DFT results

At the r2SCAN meta-GGA level, La2In3Al (Fmmm) shows a cell volume V (48 atoms) of 1317 Å³.

According to r2SCAN meta-GGA, ZrF4 (P21/c) has a cell volume V of 240.2 Å³ and a number of atoms in the cell of 20.

According to HSE06 hybrid DFT, ScYK₂Te₄ (P2/m, monoclinic) has a cell volume V of 273.2 Å³, a number of formula units Z of 1 and a volume per atom of 34.15 Å³.

According to DFT (PBE), Ba₂SbI (P4/mmm, tetragonal) has a cell volume V (Z = 1) of 180.6 Å³ and a volume per atom of 45.15 Å³.